Simulation summary

| Formula | Symmetry | Theory | Remark | Result |
|---|---|---|---|---|
| FeIrZn4 | C2/m | PET-OMat-S (machine-learned potential) | - | conventional cell volume 165.6 Å³; number of atoms in the cell 12; volume per atom 13.80 Å³ |
| Na2Cd3Te4 | P-43m | r2SCAN+rVV10 | - | conventional cell volume (Z = 1) 305.2 Å³ |
| KMgAlF6 | Imma | r2SCAN | - | conventional cell volume (Z = 4) 488.5 Å³; volume per atom 13.57 Å³ |
| B2 TiFe | - | r2SCAN-L | - | conventional cell volume (2 atoms) 25.56 Å³ |
| FeAuO2 | P41212 | r2SCAN+U | - | conventional cell volume (16 atoms) 252.6 Å³ |
| Zr6AgAuZn4 | I4/mmm | SevenNet-l3i5 (machine-learned potential) | doubtful: it relaxed to a cell whose proportions differ from the given one's by over 8% | conventional cell volume 464.3 Å³; number of atoms in the cell 24 |
| MnCo2As2 | I4/mmm | r2SCAN+rVV10 | - | conventional cell volume (Z = 4) 304.6 Å³ |
| AlGa3O6 | Cm | PET-OMAD-S (machine-learned potential) | - | conventional cell volume 204.6 Å³; number of formula units Z 2; volume per atom 10.23 Å³ |